Simulation summary

r²SCAN gives Pd14VNb in No. 123 a calculated band gap of 0.00 eV.
LDA gives NiV in No. 221 a net magnetic moment μ of 0.00 μB per atom.
r²SCAN+rVV10 gives C8H6BrN3O2 in No. 2 a per-atom electron population of the occupied C(2p) states of 2.4, a DOS-weighted average of E − E_VBM over occupied C 2p states of -5.72 eV, a per-atom electron population of the occupied H(1s) states of 0.6, a DOS-weighted average of E − E_VBM over occupied H 1s states of -5.92 eV, a per-atom electron population of the occupied O(2p) states of 4.6 and a DOS-weighted average of E − E_VBM over occupied O 2p states of -3.66 eV.
HSE predicts that substitutional holmium on the silver site in AgK2Sb3O9 in No. 201 (remark: further charges may be stable; 4f levels left out) has a (2+/+) level relative to the valence band maximum of 2.71 eV, a (2+/+) level's depth below the conduction band minimum of 0.21 eV, a (+/0) level relative to the valence band maximum of 2.86 eV and a (+/0) level's depth below the conduction band minimum of 0.05 eV.
r²SCAN predicts that Cr5Si3 in No. 140 has a real dielectric function ε1(633 nm) of 4.3 and an ε2 at 633 nm of 25.
r²SCAN+rVV10 predicts that K3Tl5Br8 in R-3m has a K phonon band center of 114 cm-1, a Tl phonon band center of 42 cm-1 and a Br phonon band center of 72 cm-1.
r²SCAN gives MoVZr in No. 74 a formation energy per atom of -0.11 eV per atom.
HSE predicts that Sn5GeSi3C in No. 8 (at 1 GPa) has a calculated band gap of 0.00 eV.